Computed values

Formula	Space group	System	Functional	Remark	Mean Fermi velocity [10⁵ m/s]
LaHf2Ni	P4/mmm	-	DFT-r2SCAN	doubtful	2.832
MgAu2Ga	Fm-3m	on the lattice of MgAu2Al	DFT-r2SCAN	doubtful	12.24
Ru$_{2}$RhNi	P2/m	-	DFT-HSE06	-	4.859
BaCuSi$_{2}$	R$\bar{3}$m	-	M06-SX	doubtful	7.824
AuAgIn$_{2}$	P3m1	at 1 GPa	DFT-PBEsol	doubtful	9.562
NiAs-type ScTe	-	-	optB88-vdW	doubtful	2.685
PtCu3	Pm-3m	-	rSCAN	doubtful	5.709